formula & space group & functional & result \\
\hline
CsLiAmO3 (cesium lithium americium oxide) & Cmcm & r²SCAN & electric field gradient Vzz at Cs 10.5 ×10²¹ V/m²; η of the EFG at Cs 0.36; magnitude of CQ(Cs) 0.871 MHz; highest NQR transition frequency for Cs 0.184 MHz; electric field gradient Vzz at Li 0.15 ×10²¹ V/m²; η of the EFG at Li 0.63 \\
ZnCr(BO3)2 & R-3 & r2SCAN+U & electric field gradient Vzz at O -6.84 ×10²¹ V/m²; η of the EFG at O 0.56; magnitude of CQ(O) 4.24 MHz; highest NQR transition frequency for O 1.20 MHz \\
Y4CNS2 & P2/m & r²SCAN & electric field gradient Vzz at C 0.28 ×10²¹ V/m²; η of the EFG at C 0.58; electric field gradient Vzz at N -0.41 ×10²¹ V/m²; η of the EFG at N 0.26; magnitude of CQ(N) 0.203 MHz; highest NQR transition frequency for N 0.166 MHz \\
BiMgO(AsO4) & P-1 & r²SCAN & electric field gradient Vzz at Bi -78.2 ×10²¹ V/m²; η of the EFG at Bi 0.41; magnitude of CQ(Bi) 798 MHz; highest NQR transition frequency for Bi 131 MHz; electric field gradient Vzz at Mg 0.85 ×10²¹ V/m²; η of the EFG at Mg 0.19 \\